CaF$_2$ (110) (Fm$\bar{3}$m)/SiS$_2$ (010) (Ibam) by r2SCAN+rVV10 -> interface separation energy 0.217 J/m2, shortest interfacial contact distance 3.12 Å, potential step due to the interface dipole -0.0145 eV